First-principles data

Q: What does SevenNet-l3i5 (machine-learned potential) give for Hf<sub>3</sub>ScZr<sub>2</sub> [P-62m, hexagonal]?
A: The unit-cell volume (Z = 1) is 138.6 Å³ and the volume per atom is 23.11 Å³.

Q: What does DFT (PBE) give for CaSnSr [P-62m, hexagonal]?
A: The unit-cell volume (9 atoms) is 319.2 Å³ and the volume per atom is 35.47 Å³.

Q: What does r2SCAN meta-GGA give for NbRh3Pd2 [P-3m1]?
A: The unit-cell volume is 350.9 Å³ and the number of atoms in the cell is 24.

Task: estimate the r2SCAN meta-GGA result for Ca4Al6O12S [I-43m].
Answer: unit-cell volume 734.2 Å³ and number of atoms in the cell 46

Task: estimate the r2SCAN+U result for Ni2MnTeO6 [R3].
Answer: unit-cell volume (hexagonal axes) 326.4 Å³ and number of formula units Z 3

Q: What does PET-MAD-S 1.6 (machine-learned potential) give for SrGa2S4 [I422]?
A: The unit-cell volume is 332.0 Å³ and the number of formula units Z is 2.

Task: estimate the OFR2 result for Ir<sub>2</sub>Nb [P6/mmm, hexagonal].
Answer: unit-cell volume 46.17 Å³, number of atoms in the cell 3 and volume per atom 15.39 Å³

Task: estimate the r2SCAN meta-GGA result for IrY<sub>3</sub> [Pnma, orthorhombic].
Answer: unit-cell volume (16 atoms) 434.6 Å³ and volume per atom 27.16 Å³

Task: estimate the r2SCAN meta-GGA result for InS [I4/mcm, tetragonal].
Answer: unit-cell volume 410.0 Å³ and number of atoms in the cell 16

Q: What does PET-OMAD-S (machine-learned potential) give for AuInZr [P-43m, cubic]?
A: The unit-cell volume (Z = 4) is 275.8 Å³.

Task: estimate the r2SCAN meta-GGA result for Cu<sub>3</sub>Ni<sub>4</sub>Rh [P2/c, monoclinic].
Answer: unit-cell volume (16 atoms) 181.6 Å³

Task: estimate the r2SCAN meta-GGA result for Ag<sub>3</sub>P<sub>11</sub> [Cm, monoclinic].
Answer: unit-cell volume (Z = 2) 572.1 Å³ and volume per atom 20.43 Å³

Task: estimate the DFT (PBEsol) result for HfN<sub>2</sub>NbZr [R3m, rhombohedral].
Answer: unit-cell volume (hexagonal axes, Z = 3) 198.8 Å³

Task: estimate the TM result for Ba<sub>2</sub>NiO<sub>6</sub>U [Fm-3m, cubic].
Answer: unit-cell volume 573.5 Å³ and number of atoms in the cell 40

Q: What does DFT (PBEsol) give for HfN<sub>2</sub>Nb<sub>3</sub> [P4mm, tetragonal]?
A: The unit-cell volume is 80.58 Å³ and the number of formula units Z is 1.

Task: estimate the BEEF-vdW result for Cd<sub>2</sub>MgO<sub>5</sub>Zn<sub>2</sub> [Cm, monoclinic].
Answer: unit-cell volume 284.8 Å³ and number of formula units Z 2

Task: estimate the r2SCAN meta-GGA result for Pb2Sn4Zn2SeS7 [P1].
Answer: unit-cell volume (16 atoms) 414.4 Å³

Task: estimate the r2SCAN meta-GGA result for CsInS<sub>2</sub> [I-42d, tetragonal].
Answer: unit-cell volume 520.3 Å³ and number of atoms in the cell 16

Task: estimate the PET-OMAD-S (machine-learned potential) result for Os<sub>3</sub>RuSi<sub>4</sub> [Im-3m, cubic].
Answer: unit-cell volume 201.0 Å³ and number of formula units Z 2

Task: estimate the r2SCAN meta-GGA result for In<sub>4</sub>LaRu [Cmcm, orthorhombic].
Answer: unit-cell volume 573.4 Å³, number of formula units Z 4 and volume per atom 23.89 Å³

Task: estimate the HSE12s result for NiZnGa [Amm2].
Answer: unit-cell volume (Z = 4) 179.2 Å³

Q: What does SOGGA give for KPSr [R-3m, rhombohedral]?
A: The unit-cell volume (hexagonal axes) is 596.5 Å³ and the number of atoms in the cell is 18.

Task: estimate the r2SCAN meta-GGA result for KNa<sub>3</sub>P<sub>4</sub>Th<sub>2</sub> [P-3m1, trigonal].
Answer: unit-cell volume 533.4 Å³, number of formula units Z 2 and volume per atom 26.67 Å³

Task: estimate the DFT-LDA result for β-BaP<sub>2</sub>Zn<sub>2</sub>.
Answer: unit-cell volume 198.3 Å³ and number of formula units Z 2